Simulation summary

formula	symmetry	theory	result
Ge6VZr2	C222	PET-OMat-S (machine-learned potential)	cell volume V 310.4 Å³; number of atoms in the cell 18
AsIrSe	P213	DFT (r2SCAN)	cell volume V (12 atoms) 213.0 Å³
Ba7O24Pb6SrTi2	R3	hybrid DFT (HSE06)	cell volume V (hexagonal axes) 1759 Å³; number of formula units Z 3; volume per atom 14.66 Å³
Pt2SSe	Fmmm	DFT (r2SCAN)	cell volume V 644.4 Å³; number of formula units Z 8